[HSE06 hybrid DFT] amorphous In2O3, Ru on In's site, mean over sites (remark: this method failed its lab check; a learned potential made the glass; often metastable): (+1/0) level relative to the valence band maximum = 2.62 eV, donor ionization energy (+1/0) = -0.50 eV
[DD-RSH-CAM] CdCu₂GeSSe₃ (Cm), In on the Cd site: (+1/0) level relative to the valence band maximum = 1.38 eV, donor ionization energy (+1/0) = 0.01 eV